DFT results

Compound	Space group	Method	Result
Y₂Si	No. 62	DFT-r2SCAN	V/N 25.5 Å3/atom
Ti₃Rh	No. 223	DFT-r2SCAN	calculated band gap Eg 0.00 eV
Mg2SnSiN4	I-4	PBEsol+D3	V/N 12.3 Å3/atom
Hg3S2F2	I213	DFT-HSE06	electronic contribution to the dielectric constant 4.88; refractive index 2.21; optical anisotropy Δn 0.000; reflectance R (hν < Eg) 0.142; electronic polarizability volume 18.4 Å³ per formula unit